When Fe2CoB2 in Immm, no. 71 is calculated with r²SCAN, the interband ε_2 at 3 eV is 14 and the interband ε_2 at 5 eV is 9.5.
We ran r²SCAN on LaPt2As2 in P4/nmm, no. 129 and found that its resistivity × MFP, worst axis is 55.9 ×10⁻¹⁶ Ω m².
When Re2AlGaSi2 in P4mm, no. 99 (superlattice with a 1 + 1 repeat) is calculated with PET-OMAD-S (machine-learned potential), the incompressibility is 202 GPa.
When ordered Ta0.5Nb0.5Ir3 in P4/mmm, no. 123 is calculated with r²SCAN (remark: metallic, and in good metals electrons carry most of the heat), the ratio of bulk to shear moduli (K/G) is 1.52, the longitudinal acoustic velocity is 5.70 km s⁻¹, the S-wave velocity V_S is 3.37 km s⁻¹, the average speed of sound is 3.74 km s⁻¹, the T_Debye is 453 K and the amorphous limit of the lattice thermal conductivity is 1.1 W m-1 K-1.
When NaGdRhH6 in F-43m, no. 216 is calculated with r²SCAN, the EFG tensor eigenvalue V_zz for Na is 0.00 ×10²¹ V/m², the EFG tensor eigenvalue V_zz for H is 0.63 ×10²¹ V/m², the asymmetry parameter of the electric field gradient at H is 0.41, the absolute value of the nuclear quadrupole coupling constant of hydrogen is 0.044 MHz and the position of the highest-frequency peak in the hydrogen NQR spectrum is 0.037 MHz.
We ran SCAN+rVV10 on LuMoN3 in Ama2 and found that its formation energy per atom is -1.10 eV per atom.
When LuBiO2 in R-3m, no. 166 is calculated with r²SCAN, the DOS at E_F with SOC is 0.13 per eV per atom.
When NiTi2S4 in C2/m, no. 12 is calculated with r²SCAN, the √⟨u_a²⟩ of Ni at 298 K is 0.094 angstrom, the RMS atomic displacement (Ni, b axis, 298 K) is 0.096 angstrom, the Ni c-axis RMS displacement at 298 K is 0.097 angstrom, the √⟨u_a²⟩ of Ti at 298 K is 0.079 angstrom, the RMS atomic displacement (Ti, b axis, 298 K) is 0.085 angstrom and the Ti c-axis RMS displacement at 298 K is 0.083 angstrom.